With r2SCAN+rVV10 shifted to the HSE06 gap, we obtain for CuC4N2H4Cl2 (C2/m) a principal refractive index at 589 nm (axis inclined 4° to c) of 1.79, a RI at 589 nm (along b) of 2.02 and a RI at 589 nm (almost normal to the bc plane) of 2.04.

Calculations on triclinic C6H13NO2 (P1, No. 1) with r2SCAN+rVV10 shifted to the HSE06 gap yield a principal refractive index at 589 nm (axis inclined 30° to c) of 1.54, an index of refraction at 18° to the b-axis for a wavelength of 589 nm of 1.59 and a principal refractive index at 589 nm (24° from a) of 1.63.

Calculations on tetragonal Ta4Co5Sb5 (I-4, No. 82) with r2SCAN shifted to the HSE06 gap yield a refractive index for 589 nm light polarised normal to the c axis of 5.32 and a nc(589 nm) of 5.34.

With r2SCAN+rVV10 shifted to the HSE06 gap, we obtain for CsTlPaBr6 (P-31c) a refractive index for 589 nm light polarised normal to the c axis of 1.81 and a nc(589 nm) of 1.77.

With r2SCAN+rVV10 shifted to the HSE06 gap, we obtain for monoclinic Na2CeAcTe4 (P2/m, No. 10) an index of refraction for 589 nm light polarized perpendicular to the bc-plane of 2.47, a RI at 589 nm (along b) of 2.61 and a nc(589 nm) of 2.61.

With r2SCAN shifted to the HSE06 gap, we obtain for orthorhombic LiZnPO4 (Pna2_1, No. 33) a refractive index for 589 nm light polarised parallel to the a-axis of 1.60, a RI at 589 nm (along b) of 1.60 and a nc(589 nm) of 1.61.

With r2SCAN shifted to the HSE06 gap, we obtain for monoclinic LiTl3Te2S6 (C2/m, No. 12) a principal refractive index at 589 nm (43° from a) of 4.81, a RI at 589 nm (along b) of 5.13 and a principal refractive index at 589 nm (axis inclined 27° to c) of 5.33.

With r2SCAN+rVV10 shifted to the HSE06 gap, we obtain for C14H11N2NdO11 (P-1) a principal refractive index at 589 nm (axis inclined 21° to c) of 1.57, an index of refraction at 22° to the b-axis for a wavelength of 589 nm of 1.94 and a principal refractive index at 589 nm (27° from a) of 2.04.